{"compound": "tetragonal ordered CdSn0.5Ge0.5P2", "space_group": "I-4", "method": "r2SCAN", "electrons' distance to the next band at their edge [eV]": 0.75, "holes' least distance to the next band, among the states near their edge [eV]": 0.06, "hole mass in the lightest direction [mₑ]": 0.32, "hole mass in the heaviest direction [mₑ]": 0.50, "distance from the holes' edge to the other spin's [eV]": 0.00, "holes' distance to the next band at their edge [eV]": 0.14}